Zr3NiAu2Zn3 (#189) by r2SCAN -> convex hull distance ΔE_hull 32 meV/atom, cohesion energy 4.14 eV per atom, DOS at EF 0.79 per eV per atom, band value of the electronic specific heat coefficient 16.65 mJ/(mol K²), ρ_calc 9.82 g/cm³, E_form (SOC) -0.503 eV per atom
VRh4Pt (Cmmm) by r2SCAN -> convex hull distance ΔE_hull 5 meV/atom, cohesion energy 5.68 eV per atom, DOS at EF 0.70 per eV per atom, band value of the electronic specific heat coefficient 9.84 mJ/(mol K²), ρ_calc 13.19 g/cm³, E_form (SOC) -0.325 eV per atom
WCo2Ir (#40) by r2SCAN -> convex hull distance ΔE_hull 85 meV/atom, cohesion energy 6.20 eV per atom, DOS at EF 0.61 per eV per atom, band value of the electronic specific heat coefficient 5.76 mJ/(mol K²), ρ_calc 16.15 g/cm³, E_form (SOC) -0.064 eV per atom
VPd6Al (P4/mmm) by r2SCAN -> convex hull distance ΔE_hull 2 meV/atom, cohesion energy 4.57 eV per atom, DOS at EF 0.58 per eV per atom, band value of the electronic specific heat coefficient 11.04 mJ/(mol K²), ρ_calc 10.26 g/cm³
Mg2Cu6P5 (I4/mmm) by r2SCAN -> convex hull distance ΔE_hull 106 meV/atom, cohesion energy 3.57 eV per atom, DOS at EF 0.23 per eV per atom, band value of the electronic specific heat coefficient 7.2 mJ/(mol K²), ρ_calc 5.22 g/cm³
AuInSn (#216) by r2SCAN -> convex hull distance ΔE_hull 14 meV/atom, cohesion energy 3.22 eV per atom, DOS at EF 0.31 per eV per atom, band value of the electronic specific heat coefficient 2.19 mJ/(mol K²), ρ_calc 9.77 g/cm³, E_form (SOC) -0.205 eV per atom
CaZnGe (P63/mmc) by r2SCAN -> convex hull distance ΔE_hull 0.0 meV/atom, cohesion energy 3.10 eV per atom, DOS at EF 0.10 per eV per atom, band value of the electronic specific heat coefficient 0.69 mJ/(mol K²), ρ_calc 4.56 g/cm³
TaCuAu (#187) by r2SCAN -> convex hull distance ΔE_hull 85 meV/atom, cohesion energy 5.12 eV per atom, DOS at EF 0.30 per eV per atom, band value of the electronic specific heat coefficient 2.16 mJ/(mol K²), ρ_calc 15.91 g/cm³, E_form (SOC) -0.056 eV per atom
FeCoPdPt (#119) by r2SCAN -> convex hull distance ΔE_hull 27 meV/atom, cohesion energy 4.99 eV per atom, DOS at EF 0.44 per eV per atom, band value of the electronic specific heat coefficient 4.16 mJ/(mol K²), ρ_calc 12.76 g/cm³, E_form (SOC) -0.188 eV per atom
CrFeIr2 (Pmm2) by r2SCAN -> convex hull distance ΔE_hull 35 meV/atom, cohesion energy 5.79 eV per atom, DOS at EF 0.84 per eV per atom, band value of the electronic specific heat coefficient 7.92 mJ/(mol K²), ρ_calc 15.34 g/cm³, E_form (SOC) -0.192 eV per atom
MoCo4Pt (F-43m) by r2SCAN -> convex hull distance ΔE_hull 113 meV/atom, cohesion energy 5.04 eV per atom, DOS at EF 1.23 per eV per atom, band value of the electronic specific heat coefficient 17.46 mJ/(mol K²), ρ_calc 11.89 g/cm³, E_form (SOC) -0.001 eV per atom
Sr3Au2Al4 (#12) by r2SCAN -> convex hull distance ΔE_hull 55 meV/atom, cohesion energy 3.45 eV per atom, DOS at EF 0.49 per eV per atom, band value of the electronic specific heat coefficient 10.53 mJ/(mol K²), ρ_calc 5.36 g/cm³, E_form (SOC) -0.514 eV per atom
La2HfRh4As3 (P-4m2) by r2SCAN -> convex hull distance ΔE_hull 138 meV/atom, cohesion energy 5.53 eV per atom, DOS at EF 0.56 per eV per atom, band value of the electronic specific heat coefficient 13.3 mJ/(mol K²), ρ_calc 9.50 g/cm³, E_form (SOC) -1.066 eV per atom
Sr2Ir3ZnSb4 (#115) by r2SCAN -> convex hull distance ΔE_hull 99 meV/atom, cohesion energy 4.22 eV per atom, DOS at EF 0.43 per eV per atom, band value of the electronic specific heat coefficient 10.2 mJ/(mol K²), ρ_calc 9.55 g/cm³, E_form (SOC) -0.539 eV per atom
Ba3CaPt2 (C2/m) by r2SCAN+rVV10 -> convex hull distance ΔE_hull 49 meV/atom, cohesion energy 4.17 eV per atom, DOS at EF 0.43 per eV per atom, band value of the electronic specific heat coefficient 6.06 mJ/(mol K²), ρ_calc 5.70 g/cm³, E_form (SOC) -0.596 eV per atom
La3Ge3Si2 (#63) by r2SCAN -> convex hull distance ΔE_hull 82 meV/atom, cohesion energy 4.83 eV per atom, DOS at EF 0.49 per eV per atom, band value of the electronic specific heat coefficient 9.20 mJ/(mol K²), ρ_calc 5.92 g/cm³
SrMgAg2Ga (Imm2) by r2SCAN -> convex hull distance ΔE_hull 82 meV/atom, cohesion energy 2.69 eV per atom, DOS at EF 0.53 per eV per atom, band value of the electronic specific heat coefficient 6.20 mJ/(mol K²), ρ_calc 5.70 g/cm³
La6Al2ON (Fm-3m) by r2SCAN+rVV10 -> convex hull distance ΔE_hull 0.0 meV/atom, cohesion energy 5.26 eV per atom, DOS at EF 0.43 per eV per atom, band value of the electronic specific heat coefficient 10.2 mJ/(mol K²), ρ_calc 5.92 g/cm³
Zr2CuZn (#123) by r2SCAN -> convex hull distance ΔE_hull 54 meV/atom, cohesion energy 4.38 eV per atom, DOS at EF 1.10 per eV per atom, band value of the electronic specific heat coefficient 10.40 mJ/(mol K²), ρ_calc 7.25 g/cm³
AgSe2 (Pa-3) by r2SCAN -> convex hull distance ΔE_hull 0.0 meV/atom, cohesion energy 2.73 eV per atom, DOS at EF 0.50 per eV per atom, band value of the electronic specific heat coefficient 3.51 mJ/(mol K²), ρ_calc 6.37 g/cm³
BaSrAu3 (#63) by r2SCAN -> convex hull distance ΔE_hull 6 meV/atom, cohesion energy 3.64 eV per atom, DOS at EF 0.41 per eV per atom, band value of the electronic specific heat coefficient 4.85 mJ/(mol K²), ρ_calc 9.35 g/cm³, E_form (SOC) -0.804 eV per atom
EuRuB4 (#55) by r2SCAN -> convex hull distance ΔE_hull 33 meV/atom, cohesion energy 6.02 eV per atom, DOS at EF 0.43 per eV per atom, band value of the electronic specific heat coefficient 6.06 mJ/(mol K²), ρ_calc 7.85 g/cm³
La2ScAu2 (P4/mbm) by r2SCAN -> convex hull distance ΔE_hull 89 meV/atom, cohesion energy 4.43 eV per atom, DOS at EF 1.12 per eV per atom, band value of the electronic specific heat coefficient 13.15 mJ/(mol K²), ρ_calc 8.82 g/cm³, E_form (SOC) -0.713 eV per atom
NiAu5Zn4 (#123) by r2SCAN -> convex hull distance ΔE_hull 47 meV/atom, cohesion energy 2.92 eV per atom, DOS at EF 0.32 per eV per atom, band value of the electronic specific heat coefficient 7.7 mJ/(mol K²), ρ_calc 14.22 g/cm³, E_form (SOC) -0.167 eV per atom